formula & symmetry & functional & result \\
\hline
Hf₂Fe₃Ni₄ & C2/m, monoclinic & PET-OMat-S (machine-learned potential) & volume of the unit cell (18 atoms) 230.6 Å³ \\
Ba₅PdSn₄ & P1̄, triclinic & r²SCAN & unit cell volume 772.8 Å³; number of atoms in the cell 20 \\
YCoC & P4₂/mmc, tetragonal & r²SCAN & unit cell volume 91.62 Å³; number of atoms in the cell 6; volume per atom 15.27 Å³ \\
AcAgOTe & P4/nmm, tetragonal & HSE & unit-cell volume 189.7 Å³; number of atoms in the cell 8; volume per atom 23.71 Å³ \\
K₃SiCl₇ & P4/mbm, tetragonal & r²SCAN & conventional cell volume (Z = 2) 592.1 Å³; volume per atom 26.92 Å³ \\
In₅AlN₃P₃ & P3m1, trigonal & r²SCAN & cell volume (Z = 1) 233.1 Å³; volume per atom 19.43 Å³ \\
Hg6S5Se & Pmm2 & PET-MAD-S 1.6 (machine-learned potential) & conventional cell volume (Z = 1) 320.7 Å³ \\
Cu₂CdSnS₂Te₂ & Fmm2, orthorhombic & PET-OMat-S (machine-learned potential) & volume of the unit cell (32 atoms) 835.9 Å³ \\